Crystal, Space group, System, Theory, Remark, ΔH_f [eV atom⁻¹], observed
chromic arsenate, Cmmm, -, r²SCAN+U, -, -1.81, "CrAsO4 (phase not stated): formation enthalpy = -1062.1 kJ/mol, or -1.8347 eV/atom (298.15 K)"
Ir3Zn5, Cmmm, -, r2SCAN meta-GGA, -, -0.23, -
Sc4SnGeC2, P-6m2, -, r2SCAN meta-GGA, -, -0.77, -
NdPdAs, P6_3/mmc, -, r2SCAN meta-GGA, -, -1.32, -
C17H19ClN2S, Pc, -, r²SCAN+rVV10, -, -0.10, -
Sr5AuZn4, P4/mmm, -, r2SCAN meta-GGA, -, -0.28, -
CsRbZn2Sb2, P-3m1, -, r²SCAN+rVV10, -, -0.50, -
La6Sb5S, C2/m, -, r²SCAN+rVV10, -, -1.66, -
SrCa3Mg2Ir2O12, Pn-3, -, r2SCAN meta-GGA, -, -2.30, -
Co0.5Zn0.5TiO3, R-3, random alloy, r²SCAN+U, -, -2.59, -
Au3CuSn3, R-3, -, PET-OMat-S (machine-learned potential), -, -0.07, -
Ra2EuMoO6, Fm-3m, -, r2SCAN meta-GGA, -, -2.87, -
WMoSSe3, P3m1, -, optB88-vdW, doubtful: it includes the strain energy of another functional's geometry, -0.69, -
RbHgPaCl6, P-31c, -, r²SCAN+rVV10, -, -1.92, -
TaNbMo2P4, Pmm2, -, PET-OMAD-S (machine-learned potential), -, -0.90, -
Mn2Fe3Pt5, P4/mmm, -, r2SCAN meta-GGA, not the ground state, -0.45, -
Cs4H4TeS3, Cm, -, r2SCAN meta-GGA, -, -0.74, -
MnFe4Zn, P-3m1, -, r2SCAN meta-GGA, -, 0.05, -
Na5AgCl6, C2/m, -, r2SCAN meta-GGA, -, -1.85, -
KInHfTe3, P21/m, -, r²SCAN+rVV10, -, -0.88, -
CoAuP, P4/nmm, -, SevenNet-0 (machine-learned potential), -, -0.24, -
LaCoNiGa5, Imm2, -, r²SCAN+rVV10, -, -0.51, -
BePbZn2S4, I-42m, -, HSE06 hybrid DFT, -, -0.79, -
Ac4As3, Pm-3m, -, r²SCAN+rVV10, -, -1.44, -